Q: What does r2SCAN meta-GGA give for hexagonal BaAu2Zn3 (P6/mmm)?
A: The E_form is -0.4 eV per atom.

Task: estimate the GGA-PBEsol result for LaLiBi2 (P4/nmm).
Answer: E_form -0.8 eV per atom

Task: estimate the r2SCAN meta-GGA result for Ca2Ga2Ge (C2/m).
Answer: E_form -0.5 eV per atom

Q: What does r2SCAN meta-GGA give for hexagonal TaAu5 (P-62m)?
A: The E_form is 0.0 eV per atom.